r2SCAN shifted to the HSE06 gap run on Cu2ZnZrS4 (I-42m) finished: ordinary index no at 589 nm (E ⊥ c) = 2.98, n (E ∥ c, λ = 589 nm) = 3.10
r2SCAN shifted to the HSE06 gap run on MgO12Re2Sr4 (R-3m) finished: ordinary index no at 589 nm (E ⊥ c) = 2.37, n (E ∥ c, λ = 589 nm) = 2.35
r2SCAN shifted to the HSE06 gap run on CaMnS3Sr (Pnma) finished: n (E ∥ a, λ = 589 nm) = 2.35, refractive index nb at 589 nm = 2.37, n (E ∥ c, λ = 589 nm) = 2.33
r2SCAN+rVV10 shifted to the HSE06 gap run on S4Sr2V (Pnn2) finished: n (E ∥ a, λ = 589 nm) = 1.56, refractive index nb at 589 nm = 1.44, n (E ∥ c, λ = 589 nm) = 1.72
r2SCAN+rVV10 shifted to the HSE06 gap run on C8H4Br3N (P2_1/c) finished: n (λ = 589 nm, E at 20° to c) = 1.75, refractive index nb at 589 nm = 1.93, index of refraction at 18° to the a-axis for a wavelength of 589 nm = 2.22
r2SCAN+U shifted to the HSE06 gap run on Ca5Co2Sc2O12 (C2) finished: n (λ = 589 nm, E at 28° to c) = 2.13, refractive index nb at 589 nm = 2.20, index of refraction at 33° to the a-axis for a wavelength of 589 nm = 2.34
r2SCAN shifted to the HSE06 gap run on BiO8S2Tl (R-3) finished: ordinary index no at 589 nm (E ⊥ c) = 1.85, n (E ∥ c, λ = 589 nm) = 1.86
r2SCAN+rVV10 shifted to the HSE06 gap run on CuC3N3H4Cl (P-1) finished: n (λ = 589 nm, E at 48° to c) = 1.66, RI (λ = 589 nm, close to the ac-plane normal) = 1.87, index of refraction at 24° to the a-axis for a wavelength of 589 nm = 1.98
r2SCAN+rVV10 shifted to the HSE06 gap run on C6H13InO3 (P1) finished: 589 nm refractive index along an indicatrix axis inclined at 30° to b = 1.59, index of refraction at 38° to the a-axis for a wavelength of 589 nm = 1.61, index of refraction at 54° to the a-axis for a wavelength of 589 nm = 1.64
r2SCAN shifted to the HSE06 gap run on Ba2F2O2 (C2/m) finished: n (λ = 589 nm, E at 33° to c) = 1.60, index of refraction at 37° to the a-axis for a wavelength of 589 nm = 1.65, refractive index nb at 589 nm = 1.68
r2SCAN+U shifted to the HSE06 gap run on NaCo(SO4)F·2H2O (P2_1/m) finished: refractive index (589 nm, nearly ⊥ bc plane) = 1.56, refractive index nb at 589 nm = 1.56, n (λ = 589 nm, E at 9° to c) = 1.57
r2SCAN+U shifted to the HSE06 gap run on CoF6LiNi (P4_2nm) finished: ordinary index no at 589 nm (E ⊥ c) = 1.69, n (E ∥ c, λ = 589 nm) = 1.68
r2SCAN shifted to the HSE06 gap run on RbNd2CuS4 (Cmcm) finished: n (E ∥ a, λ = 589 nm) = 2.55, refractive index nb at 589 nm = 2.43, n (E ∥ c, λ = 589 nm) = 2.64
r2SCAN+U shifted to the HSE06 gap run on O6SbSnV (P-31c) finished: ordinary index no at 589 nm (E ⊥ c) = 2.18, n (E ∥ c, λ = 589 nm) = 2.03
r2SCAN+rVV10 shifted to the HSE06 gap run on nitrosyl bromide (P2_1/c) finished: refractive index nb at 589 nm = 2.57, n (λ = 589 nm, E at 56° to c) = 3.17, index of refraction at 33° to the a-axis for a wavelength of 589 nm = 3.33
r2SCAN shifted to the HSE06 gap run on Li10O9Zn4 (P4_2/nmc) finished: ordinary index no at 589 nm (E ⊥ c) = 1.78, n (E ∥ c, λ = 589 nm) = 1.76